We ran r²SCAN+U on GeWF6 in R-3, rhombohedral and found that its energy above the convex hull is 64 meV atom⁻¹ and its density ρ is 5.11 g/cm³.
We ran r²SCAN on BaMoTeO5F2 in P21/c and found that its energy above the convex hull is 0.0 meV atom⁻¹, its atomization energy per atom is 5.02 eV atom⁻¹, its density ρ is 5.20 g/cm³ and its ΔHf (incl. SOC) is -2.427 eV atom⁻¹.
When Rb2SnP2 in Ibam, orthorhombic is calculated with r²SCAN+rVV10, the energy above the convex hull is 11 meV atom⁻¹, the atomization energy per atom is 2.93 eV atom⁻¹, the density ρ is 3.49 g/cm³ and the ΔHf (incl. SOC) is -0.482 eV atom⁻¹.
We ran r²SCAN+rVV10 on Cs2TlBaBr6 in P21/c, monoclinic and found that its energy above the convex hull is 97 meV atom⁻¹, its atomization energy per atom is 3.24 eV atom⁻¹, its density ρ is 4.46 g/cm³ and its ΔHf (incl. SOC) is -1.721 eV atom⁻¹.
When TlBiO2 in C2/c, monoclinic is calculated with r²SCAN+rVV10, the energy above the convex hull is 31 meV atom⁻¹, the atomization energy per atom is 3.73 eV atom⁻¹, the density ρ is 9.05 g/cm³ and the ΔHf (incl. SOC) is -0.954 eV atom⁻¹.
When CaAlTaO5 in P21/c, monoclinic is calculated with r²SCAN, the energy above the convex hull is 7 meV atom⁻¹, the atomization energy per atom is 6.80 eV atom⁻¹, the density ρ is 5.41 g/cm³, the ΔHf (incl. SOC) is -3.317 eV atom⁻¹ and the cohesive energy Ec including the spin-orbit interaction is 6.74 eV atom⁻¹.
When K8HI4Br3 in R-3m, rhombohedral is calculated with r²SCAN+rVV10, the energy above the convex hull is 26 meV atom⁻¹, the atomization energy per atom is 2.85 eV atom⁻¹, the density ρ is 2.92 g/cm³ and the ΔHf (incl. SOC) is -1.593 eV atom⁻¹.
When LiZnF4 in P21/c is calculated with r²SCAN, the energy above the convex hull is 24 meV atom⁻¹, the atomization energy per atom is 3.43 eV atom⁻¹ and the density ρ is 3.86 g/cm³.
When AlWO4 in C2/m, monoclinic is calculated with r²SCAN, the energy above the convex hull is 0.0 meV atom⁻¹, the atomization energy per atom is 6.53 eV atom⁻¹, the density ρ is 7.69 g/cm³ and the ΔHf (incl. SOC) is -2.697 eV atom⁻¹. Measurements on it find a density of 7.69 g/cm³ (single crystal).
When CuMgO2 in I41/amd, tetragonal is calculated with r²SCAN+U, the energy above the convex hull is 49 meV atom⁻¹ and the density ρ is 5.23 g/cm³.
We ran r²SCAN on perovskite sodium metaantimonate and found that its energy above the convex hull is 49 meV atom⁻¹, its atomization energy per atom is 4.17 eV atom⁻¹, its density ρ is 5.67 g/cm³ and its ΔHf (incl. SOC) is -1.731 eV atom⁻¹. In the lab, NaSbO3 (brizziite, R-3) shows a density of 4.82 g/cm³ (specific gravity).
When K2SrPuO4 in P2/m is calculated with r²SCAN, the energy above the convex hull is 0.0 meV atom⁻¹, the atomization energy per atom is 4.93 eV atom⁻¹, the density ρ is 5.65 g/cm³ and the ΔHf (incl. SOC) is -2.680 eV atom⁻¹.
When FeScF6 in R-3, rhombohedral is calculated with r²SCAN+U, the energy above the convex hull is 8 meV atom⁻¹ and the density ρ is 3.18 g/cm³.
We ran r²SCAN+U+rVV10 on C4H6MnO6 in P212121 and found that its energy above the convex hull is 117 meV atom⁻¹ and its density ρ is 2.15 g/cm³.
When cubic strontium dichloride is calculated with r²SCAN+rVV10, the energy above the convex hull is 9 meV atom⁻¹, the atomization energy per atom is 4.45 eV atom⁻¹ and the density ρ is 3.14 g/cm³. When it is measured, the cohesive energy is 4.23 eV per atom (heats of formation) and the density is 3.052 g/cm³ (fluorite, 300 K, X-ray).
We ran r²SCAN on Fr3NdSb2O6 in P-3m1 (remark: 4f levels left out) and found that its energy above the convex hull is 0.0 meV atom⁻¹, its density ρ is 6.61 g/cm³ and its ΔHf (incl. SOC) is -2.039 eV atom⁻¹.
When KCrP2Se5S2 in C2, monoclinic is calculated with r²SCAN+rVV10, the energy above the convex hull is 3 meV atom⁻¹, the atomization energy per atom is 3.43 eV atom⁻¹ and the density ρ is 3.58 g/cm³.
We ran r²SCAN on Na5PbO4 in Pmmn, orthorhombic and found that its energy above the convex hull is 71 meV atom⁻¹, its atomization energy per atom is 3.31 eV atom⁻¹, its density ρ is 3.98 g/cm³ and its ΔHf (incl. SOC) is -1.336 eV atom⁻¹.
When Cs2Cu2HfSe4 in C222 is calculated with r²SCAN+rVV10, the energy above the convex hull is 5 meV atom⁻¹, the atomization energy per atom is 4.20 eV atom⁻¹, the density ρ is 5.87 g/cm³ and the ΔHf (incl. SOC) is -1.161 eV atom⁻¹.
When MgGa2Cl8 in C2/c, monoclinic is calculated with r²SCAN+rVV10, the energy above the convex hull is 0.0 meV atom⁻¹, the atomization energy per atom is 3.29 eV atom⁻¹ and the density ρ is 2.67 g/cm³.
When Sr3SF3 in R-3, rhombohedral is calculated with r²SCAN, the energy above the convex hull is 60 meV atom⁻¹, the atomization energy per atom is 4.94 eV atom⁻¹ and the density ρ is 3.79 g/cm³.
We ran r²SCAN on Li4GaIrO6 in C2, monoclinic and found that its energy above the convex hull is 25 meV atom⁻¹, its atomization energy per atom is 4.60 eV atom⁻¹, its density ρ is 5.99 g/cm³ and its ΔHf (incl. SOC) is -1.829 eV atom⁻¹.
We ran r²SCAN+U on calcite-type iron(III) borate and found that its energy above the convex hull is 0.0 meV atom⁻¹ and its density ρ is 4.23 g/cm³. In experiments on it, the density is 4.28 g/cm³ (trigonal, 298 K, X-ray density).
When Rb2SrI3Br in Immm, orthorhombic is calculated with r²SCAN+rVV10, the energy above the convex hull is 77 meV atom⁻¹, the atomization energy per atom is 3.20 eV atom⁻¹, the density ρ is 3.51 g/cm³ and the ΔHf (incl. SOC) is -1.836 eV atom⁻¹.
When Cs2(SeH)I in P21/m, monoclinic is calculated with r²SCAN+rVV10, the energy above the convex hull is 10 meV atom⁻¹, the atomization energy per atom is 2.86 eV atom⁻¹, the density ρ is 4.42 g/cm³ and the ΔHf (incl. SOC) is -1.240 eV atom⁻¹.
We ran r²SCAN on NaCuSe2 in Pnnm, orthorhombic and found that its energy above the convex hull is 11 meV atom⁻¹, its atomization energy per atom is 3.11 eV atom⁻¹ and its density ρ is 4.49 g/cm³.
We ran r²SCAN+U on LuVF7 in P21/m, monoclinic and found that its energy above the convex hull is 0.0 meV atom⁻¹ and its density ρ is 4.81 g/cm³.
When magnesium selenate in Cmce, orthorhombic is calculated with r²SCAN, the energy above the convex hull is 59 meV atom⁻¹, the atomization energy per atom is 4.11 eV atom⁻¹ and the density ρ is 3.96 g/cm³.
When Rb3La2CeTe6 in C2/m, monoclinic is calculated with r²SCAN+rVV10, the energy above the convex hull is 0.0 meV atom⁻¹, the atomization energy per atom is 4.24 eV atom⁻¹, the density ρ is 4.96 g/cm³ and the ΔHf (incl. SOC) is -1.711 eV atom⁻¹.
When Ag3Sn2Si3P6 in I-43m is calculated with r²SCAN, the energy above the convex hull is 0.0 meV atom⁻¹, the atomization energy per atom is 3.70 eV atom⁻¹, the density ρ is 4.90 g/cm³ and the ΔHf (incl. SOC) is -0.165 eV atom⁻¹.
We ran r²SCAN+rVV10 on CsEuI2Cl in P4/mbm, tetragonal and found that its energy above the convex hull is 71 meV atom⁻¹, its atomization energy per atom is 3.56 eV atom⁻¹, its density ρ is 4.28 g/cm³ and its ΔHf (incl. SOC) is -2.066 eV atom⁻¹.
When K2NaHTe in P4/mmm, tetragonal is calculated with r²SCAN+rVV10, the energy above the convex hull is 46 meV atom⁻¹, the atomization energy per atom is 2.38 eV atom⁻¹, the density ρ is 2.82 g/cm³ and the ΔHf (incl. SOC) is -0.814 eV atom⁻¹.